{"formula": "LiNdSn", "sg": "P63mc", "xc": "r2SCAN meta-GGA", "CIELAB lightness": 73, "a* coordinate in CIELAB color space": 2, "yellowness (b*)": 8, "C*_ab": 9}
{"formula": "Ca2AuTe", "sg": "Cmcm", "xc": "r2SCAN+rVV10", "CIELAB lightness": 62, "a* coordinate in CIELAB color space": -3, "yellowness (b*)": -8, "C*_ab": 8}
{"formula": "MgScSe2", "sg": "R-3m", "xc": "r2SCAN meta-GGA", "CIELAB lightness": 43, "a* coordinate in CIELAB color space": 0.00, "yellowness (b*)": -12, "C*_ab": 12}